Computed values

When amorphous Si0.6Al0.4O0.81N0.66 is calculated with r2SCAN+rVV10 (remark: a learned potential made the glass), the density ρ is 2.933 g/cm^3, the modulus of elasticity is 172.426 GPa, the average cation coordination number is 4.128, the mean bond length ⟨d⟩ is 1.752 Å and the formation energy per atom is -2.127 eV atom⁻¹.

When the Mo2V7(001) surface in No. 12 (8.5 Å slab) is calculated with AM05, the near-Fermi-level density of states (DOS, window half-width ≈ 0.2 eV) is 1.421 states/eV per atom.

We ran v2-sregTM on CoHfGe in No. 62 (ε_biax = +2.4% in the (001) plane) (remark: doubtful: the average over energy may be far from the value at the Fermi level itself, and can even change the other way) and found that its near-Fermi-level density of states (DOS, window half-width ≈ 0.4 eV) is 0.692 states/eV per atom.

When V2C in No. 164 is calculated with r2SCAN+rVV10, the density ρ is 5.90 g/cm^3, the energy relative to the most stable decomposition products is 11 meV per atom, the E_coh is 6.44 eV atom⁻¹ and the Fermi-level density of states is 0.35 per eV per atom. In the lab, V2C (P-3m1) shows a density of 5.75 g/cm³ (Mo2C type, x-ray).

We ran r2SCAN on GaIn8Pd3 in No. 221 and found that its real dielectric function ε1(633 nm) is -16 and its imaginary relative permittivity (2nk) at 633 nm is 27.

When NpCu2Cs3Cl9 in No. 164 is calculated with r2SCAN+U+rVV10, the computed VBM–CBM gap is 0.5 eV.

We ran r2SCAN on Mg2Pd2Bi in P4/mbm and found that its modulus of rigidity is 29.5 GPa, its modulus of elasticity is 79.4 GPa, its negative ratio of transverse to axial strain is 0.35, its density ρ is 8.31 g/cm^3, its hydrostatic bulk modulus is 85.2 GPa and its universal anisotropy is 0.25.

When MoFeCs2S4 in No. 70 is calculated with r2SCAN+rVV10, the effective density of states at the valence band edge at 300 K is 6.2e+19 cm⁻³, the VB1–VB2 splitting in the spin channel of the VBM is 0.00 eV and the absolute energy difference between the majority- and minority-spin VBMs is 1.50 eV.

When CdCaTl4O8 in No. 160 is calculated with r2SCAN, the dNN(Tl–O) is 2.19 Å, the dNN(Ca–O) is 2.23 Å and the dNN(Cd–O) is 2.30 Å.

We ran r2SCAN + SOC on Au3RbSe2 in No. 164 and found that its undoped a-axis Seebeck coefficient at 900 K is -41 μV/K and its intrinsic Seebeck coefficient along the c axis at 900 K is -301 μV/K.

We ran r2SCAN on Ga2Ru3Pa in No. 164 and found that its absorption cross section per particle volume (C_abs/V) for a small sphere immersed in water, 400 to 700 nm is 9.0 μm²/μm³ and its absorption cross section per particle volume (C_abs/V) for a small sphere immersed in water, 700 to 1350 nm is 3.8 μm²/μm³.

When HfNb3B4 in Pmm2 is calculated with r2SCAN, the average imaginary part of the interband relative permittivity (800–2500 nm) is 30.

We ran r2SCAN on CuRhTa2 in No. 99 and found that its density of electronic states at εF is 0.60 per eV per atom.

When the (10-11) surface of AlGeTe3 in P-31m (ending in Te over Ge) is calculated with r2SCAN+rVV10, the surface energy γ is 0.5 J m⁻².

We ran PBEsol+D3(BJ) on Al4P2BiAs in No. 82 and found that its cell volume per atom is 23 Å³/atom.

When O2SnF5 in No. 5 is calculated with r2SCAN+rVV10, the density of states effective mass for electrons is 22 m_0, the electron effective density of states (Nc) at 300 K is 2.5e+21 cm⁻³, the ΔE to next CB (same spin) is 4.31 eV, the E_CBM(opposite spin) − E_CBM is 0.66 eV, the hole effective mass mp* is 30 m_0 and the hole DOS mass mdh is 17 m_0.

When Ca2CmNbO6 in No. 7 is calculated with r2SCAN shifted to the HSE06 gap, the refractive index n (λ → ∞) is 2.03, the high-frequency dielectric constant ε∞ is 4.13, the real part of the complex refractive index at 589 nm is 2.07, the optical anisotropy Δn in the long-wavelength limit is 0.041, the birefringence (λ = 589 nm) is 0.045 and the Abbe no. is 35.

When CuAgSe4 in No. 13 is calculated with r2SCAN, the real dielectric function ε1(633 nm) is 6.8 and the imaginary relative permittivity (2nk) at 633 nm is 8.1.

We ran r2SCAN on AgZr3 in No. 44 and found that its silver electric field gradient (Vzz) is 7.08 ×10²¹ V/m² and its EFG asymmetry (Ag) is 0.49.

We ran r2SCAN on LaRhGeO in P4/nmm and found that its density of electronic states at εF is 0.26 per eV per atom.

When Cu2Si in No. 71 is calculated with PBEsol, the wavenumber of the lowest-lying optical phonon at the Brillouin zone centre (negative if imaginary) is 148.3 cm-1, the electron-phonon coupling parameter is 0.416 and the electron mean free path (EMFP) at 300 K is 11.45 nm.

We ran r2SCAN on amorphous TiO2-Nb2O5-GeO2 (molar ratio 83.3:11.1:5.6) (remark: a learned potential made the glass) and found that its static relative permittivity is 24.828.

We ran r2SCAN+U on the NiLi2O2(0001) surface in No. 164 and found that its surface energy γ is 0.5 J m⁻².

We ran r2SCAN+rVV10 on CrMo2Te2Se4 in Pc and found that its dNN(Mo–Se) is 2.54 Å and its dNN(Cr–Te) is 2.67 Å.